tetragonal Mg2HgZnTe4 [#115]
functional: PET-MAD-S 1.6 (machine-learned potential)
unit cell volume: 262.2 Å³
number of atoms in the cell: 8
volume per atom: 32.78 Å³